Computed values

Lu2ZnO4 (C2/m), at 300 K by r2SCAN meta-GGA => lattice heat conductivity 3.4 W/mK, monoisotopic lattice thermal conductivity 3.4 W/mK, κ_L at 100 nm grain size 2.3 W/mK, phononic thermal diffusivity 1.3 mm²/s, isochoric heat capacity per unit volume 2.53 MJ/(m³ K), heat-capacity-weighted anharmonic phonon linewidth as a percentage of frequency 3.8
orthorhombic Sm2UO6 (Immm) by r2SCAN shifted to the HSE06 gap => RI at 589 nm (along a) 2.38, index of refraction along b at a wavelength of 589 nm 2.35, refractive index n_c at 589 nm 2.39